First-principles data

* CdAs2 in I4122, temperature: 300, doping: 18: a relaxation time of 10 fs in r²SCAN with spin-orbit coupling power factor S²σ at optimal electron doping at 300 K for a relaxation time of 10 fs 5.0 μW/(cm K²), p-type PF_max (300 K, τ = 10 fs) 12.3 μW/(cm K²)
* orthorhombic SrCaSi in Pnma, orthorhombic, temperature: 300, doping: 20: a relaxation time of 10 fs in r²SCAN with spin-orbit coupling power factor S²σ at optimal electron doping at 300 K for a relaxation time of 10 fs 3.2 μW/(cm K²), p-type PF_max (300 K, τ = 10 fs) 12.6 μW/(cm K²)